First-principles data

(VO)2P2O7 [No. 60], at T = 300 K
functional: r2SCAN+U
phonon frequency below which 50% of the heat is carried: 65 cm^-1
phonon frequency below which 90% of the heat is carried: 201 cm^-1